DFT results

| compound | symmetry | system | method | result |
|---|---|---|---|---|
| F6IrNi | P-31c | - | r²SCAN+U | conduction-band effective mass 15.00 m_e |
| S3Sr2Zn | Pnma | 300 K | r2SCAN | frequency at which the normalised accumulated lattice thermal conductivity reaches 50% 51 1/cm; frequency at which the normalised accumulated lattice thermal conductivity reaches 90% 126 1/cm |
| Fe3IrP2 | Pmc21 | - | r2SCAN | plasma frequency 0.81 eV; r.m.s. Fermi speed 1.24 ×10⁵ m/s; λ × ρ_0 99.6 ×10⁻¹⁶ Ω m²; minimum plasma frequency 0.74 eV; largest intraband plasma frequency 0.92 eV; product of bulk resistivity and mean free path (ρ_0λ) along the optimal axis 84.1 ×10⁻¹⁶ Ω m² |
| AlPt2Ta | P4/mmm | - | r2SCAN | plasma frequency 5.88 eV; r.m.s. Fermi speed 5.88 ×10⁵ m/s; λ × ρ_0 9.10 ×10⁻¹⁶ Ω m²; minimum plasma frequency 5.47 eV; largest intraband plasma frequency 6.07 eV; product of bulk resistivity and mean free path (ρ_0λ) along the optimal axis 8.20 ×10⁻¹⁶ Ω m² |